First-principles data

Compound  Symmetry  Case  Theory  Remark  Result
Zn<sub>2</sub>Li<sub>3</sub>SbO<sub>6</sub>  C2/m  V<sub>Zn</sub>  HSE06 hybrid DFT  further charges may be stable  transition level ε(2+/2-) measured from the VBM 0.80 eV; transition level ε(2+/2-) measured down from the CBM 3.75 eV
SnV<sub>7</sub>  I4/mmm  -  r2SCAN meta-GGA  -  wavelength of the reflectance dip 480 nm; reflectance at the dip minimum 50 %
NiFe<sub>3</sub>As<sub>4</sub>  Pm  -  r2SCAN meta-GGA  metallic, and in good metals electrons carry most of the heat  K/μ 1.30; longitudinal elastic wave velocity (v<sub>l</sub>) 5.11 km s⁻¹; transverse speed of sound 3.15 km s⁻¹; average sound velocity 3.47 km s⁻¹; Θ<sub>D</sub> 429 K; minimal lattice thermal conductivity (k<sub>min</sub>) 1.1 W/(m·K)
F-43m NiMnSb(100) on Fd-3m MgRh2O4(100)  -  -  r2SCAN+rVV10  this method failed a lab check: work of separation  ideal work of separation 3.39 J/m^2